Calculated properties

[GGA-PBEsol] rhombohedral YbCo3 (R-3m) (remark: doubtful): a-axis lattice constant = 4.878 Å
[r²SCAN] monoclinic La8Al2Ge (C2/m): a-axis lattice constant = 19.18 Å, unit-cell parameter b = 5.369 Å, unit-cell edge length c = 6.996 Å, density = 5.979 g cm⁻³, average distance from each atom to its closest neighbor = 3.185 Å, cell angle beta (conventional cell) = 107.3 deg